With r²SCAN+rVV10, we obtain for cubic SnTe(100) with an orthorhombic Co2Si(100) overlayer (remark: this method failed a lab check: work of separation) a separation work of 2.53 J/m2.